First-principles data

r2SCAN+U predicts that TlSn2VF8 (space group P-1, No. 2) has a volume of the unit cell (Z = 1) of 196.4 Å³.